r2SCAN predicts that Co<sub>4</sub>SnSe<sub>8</sub> in No. 216 (600 K) has a cubic forces at classical thermal displacements percent of harmonic of 22, a four phonon percent of heat carrying phonons scattering of 6 and a tunnelling percent of conductivity of 4.
r2SCAN gives Mg2ZrAl in P4/mmm a quadrupole coupling size (Zr) of 14.5 MHz, a highest NQR line (Zr) of 4.36 MHz, a field gradient Vzz (Al) of 2.56 ×10²¹ V/m², a field gradient's asymmetry (Al) of 0.00, a quadrupole coupling size (Al) of 9.08 MHz and a highest NQR line (Al) of 2.73 MHz.
PBEsol gives Fr<sub>2</sub>TlInCl<sub>6</sub> in No. 225 a mean electron mass of 0.36 electron masses.
r2SCAN predicts that CsRuSe<sub>2</sub> in No. 15 has a volume of 32 Å³ per atom.
rev-vdW-DF2 predicts that ScV4Al8 in I4/mmm has a density of states within about 0.4 eV of the Fermi level of 0.716 states/eV per atom.
r2SCAN gives the (100) surface of TaIr in Pmma a surface energy of 2.4 J/m².
LDA gives BaPdPbSi<sub>2</sub> in No. 107 an energy of formation of -0.5 eV per atom.
r2SCAN gives Ba<sub>6</sub>Mg<sub>7</sub>F<sub>26</sub> in No. 71 an energy above hull of 1 meV/atom, a cohesive energy of 5.21 eV/atom and a density of 4.64 g/cm³.
r2SCAN+rVV10 gives Ba<sub>3</sub>P<sub>2</sub>O in No. 55 a mean Bader basin volume (Ba) of 26.4 Å³, a mean Bader basin volume (P) of 31.8 Å³ and a mean Bader basin volume (O) of 16.7 Å³.
r2SCAN+rVV10 predicts that Cs<sub>3</sub>AcU<sub>2</sub>Te<sub>6</sub> in No. 12 has an effective density of valence states at 300 K of 7.6e+20 per cm³, a distance to the next valence band of its spin of 0.00 eV and a distance to the valence top of the other spin of 1.52 eV.
r2SCAN predicts that La<sub>12</sub>MgAl<sub>3</sub> in No. 123 has a reflectance (450 nm) of 68 %, a reflectance (550 nm) of 71 %, a reflectance (633 nm) of 71 % and a reflectance (650 nm) of 70 %.
r2SCAN gives YSeS in P21/c a colour CIELAB (L*) of 73, a colour CIELAB (a*) of -3, a colour CIELAB (b*) of 15 and a colour CIELAB (C*) of 16.
r2SCAN predicts that Y<sub>3</sub>RhIr<sub>2</sub>Sn<sub>3</sub> in No. 189 has a nearest neighbours (Rh–Sn) of 2.75 Å, a nearest neighbours (Ir–Sn) of 2.83 Å and a nearest neighbours (Y–Ir) of 2.98 Å.
PBEsol predicts that Sc<sub>5</sub>Ga<sub>3</sub>N<sub>8</sub> in No. 10 (remark: doubtful) has a mean electron mass of 0.37 electron masses.
r2SCAN gives YRh<sub>2</sub>Ga<sub>2</sub> in No. 129 an interband ε2 (0.5 eV) of 71, an interband ε2 (0.75 eV) of 43, an interband ε2 (1 eV) of 41, an interband ε2 (1.25 eV) of 31, an interband ε2 (1.5 eV) of 27 and an interband ε2 (2 eV) of 16.
r2SCAN gives corundum-type Mg<sub>4</sub>Ta<sub>2</sub>O<sub>9</sub> in No. 165 (under biaxial strain of +1.5% in the (0001) plane) a mean electron mass of 1.08 electron masses.